DFT results

We ran r2SCAN+rVV10 on MFM-300(V) (C16H8O10V2) and found that its formation energy is -0.7 eV per atom.
When Cu2La2O5 (#12) (at 600 K) is calculated with DFT-r2SCAN, the cubic forces at classical thermal displacements percent of harmonic is 25, the four phonon percent of heat carrying phonons scattering is 11 and the tunnelling percent of conductivity is 16.
We ran DFT-r2SCAN on the (11-20) surface of CoCuGa3 (P3m1) (no spin) and found that its work function is 4.8 eV.
When ordered WTe1.75S0.25 (#6) is calculated with r2SCAN+rVV10, the density of states within about 0.4 eV of the Fermi level is 0.229 states/eV per atom.
When C4H6CdClN2O4P (#2) is calculated with r2SCAN and r2SCAN+rVV10, the electronic permittivity is 2.98, the ionic permittivity is 2.11, the refractive index is 1.73, the birefringence is 0.197, the reflectance below the gap is 0.071 and the electronic polarisability is 19.4 Å³ per formula unit.
We ran DFT-r2SCAN on Sb3AlAs4 (#156) (on the lattice of In3AlAs4) and found that its lowest optical phonon at the zone centre (negative if imaginary) is -47.05 cm⁻¹.
When CoFeTi2 (#123) is calculated with DFT-r2SCAN, the permittivity at 633 nm (ε1) is 7.5 and the permittivity at 633 nm (ε2) is 25.
When Hg3MnSe4 (#215) is calculated with DFT-HSE06, the largest spin moment on one atom is 4.440 μB.
When Ba2CdF6 (Immm) is calculated with DFT-r2SCAN, the lowest optical phonon at the zone centre (negative if imaginary) is 53.21 cm⁻¹, the mean electronic relative permittivity is 2.401 and the long-wavelength refractive index (mean over directions) is 1.550.
We ran r2SCAN with HSE06 band edges on Si on Ga's site in K2LiGaF6 (Fm-3m) (in the growth that favours it most) (remark: further charges may be stable) and found that its formation energy with Fermi level at valence band top (charge +1) is -5.64 eV and its formation energy with Fermi level at valence band top (charge -1) is 11.27 eV.
We ran HSE06+D3(BJ) on PtTiTe4 (#164) and found that its volume is 24 Å³ per atom.
When Zr7Hf2N10 (#166) is calculated with DFT-r2SCAN, the formation energy is -1.8 eV per atom.